Simulation summary

According to r²SCAN, ScGaO₃ [P6₃cm] (at 600 K) has a third-order force as a percentage of the second-order force for classical thermal displacements of 21, a percentage of the inverse lifetime of heat-carrying phonons due to four-phonon collisions of 7 and a coherence contribution to lattice thermal conductivity in percent of 17. At the r²SCAN level, Cu3Au-type PdCu₃ (at 300 K) shows a third-order force as a percentage of the second-order force for classical thermal displacements of 19, a percentage of the inverse lifetime of heat-carrying phonons due to four-phonon collisions of 11 and a coherence contribution to lattice thermal conductivity in percent of 3. At the r²SCAN level, YAB (YAl₃(BO₃)₄) [R32] (at 300 K) shows a third-order force as a percentage of the second-order force for classical thermal displacements of 11, a percentage of the inverse lifetime of heat-carrying phonons due to four-phonon collisions of 6 and a coherence contribution to lattice thermal conductivity in percent of 6. At the r²SCAN level, half-Heusler TiNiSn [F4̄3m] (at 300 K) shows a third-order force as a percentage of the second-order force for classical thermal displacements of 14, a percentage of the inverse lifetime of heat-carrying phonons due to four-phonon collisions of 3 and a coherence contribution to lattice thermal conductivity in percent of 0.00. At the r²SCAN+U level, LiLa₂FeO₆ [R3̄] (at 300 K) shows a third-order force as a percentage of the second-order force for classical thermal displacements of 14, a percentage of the inverse lifetime of heat-carrying phonons due to four-phonon collisions of 14 and a coherence contribution to lattice thermal conductivity in percent of 14. According to r²SCAN, Ca₂CuRuO₆ [P2₁/c] (at 300 K) has a third-order force as a percentage of the second-order force for classical thermal displacements of 18, a percentage of the inverse lifetime of heat-carrying phonons due to four-phonon collisions of 9 and a coherence contribution to lattice thermal conductivity in percent of 13. At the r²SCAN level, Ba₂HfTiN₄ [P4mm] (at 600 K) shows a third-order force as a percentage of the second-order force for classical thermal displacements of 20, a percentage of the inverse lifetime of heat-carrying phonons due to four-phonon collisions of 15 and a coherence contribution to lattice thermal conductivity in percent of 9. At the r²SCAN+U level, LaMn₃Ga₄O₁₂ [Im3̄] (at 600 K) shows a third-order force as a percentage of the second-order force for classical thermal displacements of 19. According to r²SCAN+U, Ti(SO₃)₂ [P2₁/c] (at 300 K) has a third-order force as a percentage of the second-order force for classical thermal displacements of 14. At the r²SCAN level, LiNdGeO₄ [Pbcn] (at 600 K) shows a third-order force as a percentage of the second-order force for classical thermal displacements of 22, a percentage of the inverse lifetime of heat-carrying phonons due to four-phonon collisions of 7 and a coherence contribution to lattice thermal conductivity in percent of 25. According to r²SCAN, TbB₃O₆ [Pbcn] (at 600 K) has a third-order force as a percentage of the second-order force for classical thermal displacements of 17, a percentage of the inverse lifetime of heat-carrying phonons due to four-phonon collisions of 14 and a coherence contribution to lattice thermal conductivity in percent of 23. At the r²SCAN level, MgGeP2 [I-42d] (at 600 K) shows a third-order force as a percentage of the second-order force for classical thermal displacements of 24, a percentage of the inverse lifetime of heat-carrying phonons due to four-phonon collisions of 13 and a coherence contribution to lattice thermal conductivity in percent of 2. According to r²SCAN, Co₂B [I4/mcm] (at 300 K) has a third-order force as a percentage of the second-order force for classical thermal displacements of 14, a percentage of the inverse lifetime of heat-carrying phonons due to four-phonon collisions of 13 and a coherence contribution to lattice thermal conductivity in percent of 1. At the r²SCAN+rVV10 level, CrSiSe3 [R-3] (at 600 K) shows a third-order force as a percentage of the second-order force for classical thermal displacements of 22, a percentage of the inverse lifetime of heat-carrying phonons due to four-phonon collisions of 7 and a coherence contribution to lattice thermal conductivity in percent of 2. At the r²SCAN+U level, MnSi(BO₃)₂ [R3̄] (at 300 K) shows a third-order force as a percentage of the second-order force for classical thermal displacements of 11, a percentage of the inverse lifetime of heat-carrying phonons due to four-phonon collisions of 5 and a coherence contribution to lattice thermal conductivity in percent of 2. According to r²SCAN+rVV10, matlockite-type CaHBr (at 600 K) has a third-order force as a percentage of the second-order force for classical thermal displacements of 27, a percentage of the inverse lifetime of heat-carrying phonons due to four-phonon collisions of 12 and a coherence contribution to lattice thermal conductivity in percent of 9. At the r²SCAN level, scheelite-type BaMoO₄ (at 300 K) shows a third-order force as a percentage of the second-order force for classical thermal displacements of 15, a percentage of the inverse lifetime of heat-carrying phonons due to four-phonon collisions of 13 and a coherence contribution to lattice thermal conductivity in percent of 9. At the r²SCAN level, Mo2C [Pbcn] (at 300 K) shows a third-order force as a percentage of the second-order force for classical thermal displacements of 14, a percentage of the inverse lifetime of heat-carrying phonons due to four-phonon collisions of 3 and a coherence contribution to lattice thermal conductivity in percent of 1. At the r²SCAN level, Nb3S4 [P63/m] (at 300 K) shows a third-order force as a percentage of the second-order force for classical thermal displacements of 15, a percentage of the inverse lifetime of heat-carrying phonons due to four-phonon collisions of 3 and a coherence contribution to lattice thermal conductivity in percent of 2. At the r²SCAN level, Ca₂(Se₂O₅)(SeO₃) [P1̄] (at 600 K) shows a third-order force as a percentage of the second-order force for classical thermal displacements of 22, a percentage of the inverse lifetime of heat-carrying phonons due to four-phonon collisions of 26 and a coherence contribution to lattice thermal conductivity in percent of 48. At the r²SCAN level, CaCuO₂ [Cmcm] (at 300 K) shows a third-order force as a percentage of the second-order force for classical thermal displacements of 17, a percentage of the inverse lifetime of heat-carrying phonons due to four-phonon collisions of 9 and a coherence contribution to lattice thermal conductivity in percent of 5. According to r²SCAN+rVV10, β-TcCl₃ (at 300 K) has a third-order force as a percentage of the second-order force for classical thermal displacements of 16, a percentage of the inverse lifetime of heat-carrying phonons due to four-phonon collisions of 6 and a coherence contribution to lattice thermal conductivity in percent of 1. At the r²SCAN+U level, Mn₆SbO₁₂ [R3̄] (at 300 K) shows a third-order force as a percentage of the second-order force for classical thermal displacements of 16, a percentage of the inverse lifetime of heat-carrying phonons due to four-phonon collisions of 2 and a coherence contribution to lattice thermal conductivity in percent of 28. According to r²SCAN, Sm₃(BO₃)S₃ [P1̄] (at 600 K) has a third-order force as a percentage of the second-order force for classical thermal displacements of 20, a percentage of the inverse lifetime of heat-carrying phonons due to four-phonon collisions of 14 and a coherence contribution to lattice thermal conductivity in percent of 21. At the r²SCAN+U level, monoclinic perovskite BiMnO₃ [C2/c] (at 600 K) shows a third-order force as a percentage of the second-order force for classical thermal displacements of 22, a percentage of the inverse lifetime of heat-carrying phonons due to four-phonon collisions of 22 and a coherence contribution to lattice thermal conductivity in percent of 44. According to r²SCAN, AgAlSi₃O₈ [P1̄] (at 300 K) has a third-order force as a percentage of the second-order force for classical thermal displacements of 14. At the r²SCAN level, Na₆Mg₂(CO₃)₄(SO₄) [Fd3̄] (at 300 K) shows a third-order force as a percentage of the second-order force for classical thermal displacements of 14 and a coherence contribution to lattice thermal conductivity in percent of 42. At the r²SCAN+rVV10 level, SrCaAs₂ [P6̄2m] (at 300 K) shows a third-order force as a percentage of the second-order force for classical thermal displacements of 21, a percentage of the inverse lifetime of heat-carrying phonons due to four-phonon collisions of 4 and a coherence contribution to lattice thermal conductivity in percent of 4. According to r²SCAN, CuGaSeS [Cc] (at 300 K) has a third-order force as a percentage of the second-order force for classical thermal displacements of 20, a percentage of the inverse lifetime of heat-carrying phonons due to four-phonon collisions of 11 and a coherence contribution to lattice thermal conductivity in percent of 2. According to r²SCAN, Ca3(BO3)2 [R-3c] (at 300 K) has a third-order force as a percentage of the second-order force for classical thermal displacements of 14, a percentage of the inverse lifetime of heat-carrying phonons due to four-phonon collisions of 22 and a coherence contribution to lattice thermal conductivity in percent of 38. At the r²SCAN+rVV10 level, InGeTe₃ [R3̄] (at 600 K) shows a third-order force as a percentage of the second-order force for classical thermal displacements of 27, a percentage of the inverse lifetime of heat-carrying phonons due to four-phonon collisions of 12 and a coherence contribution to lattice thermal conductivity in percent of 14. At the r²SCAN level, half-Heusler ScPdSb [F4̄3m] (at 300 K) shows a third-order force as a percentage of the second-order force for classical thermal displacements of 16, a percentage of the inverse lifetime of heat-carrying phonons due to four-phonon collisions of 6 and a coherence contribution to lattice thermal conductivity in percent of 0.00.